Simulation summary

DFT-r2SCAN predicts that La₆RuIr in R3̄ has a La 5d contribution to N(E_F) in states per eV per La atom of 0.90, a La 4f contribution to N(E_F) in states per eV per La atom of 0.081, a Ru 4d contribution to N(E_F) in states per eV per Ru atom of 0.22 and an Ir 5d contribution to N(E_F) in states per eV per Ir atom of 0.13.

LAK gives Cu₃Ni₃Li₂ in R3̄m (1/1 superlattice) (remark: doubtful: it includes the strain energy of another functional's geometry) a heat of formation of 0.10 eV per atom.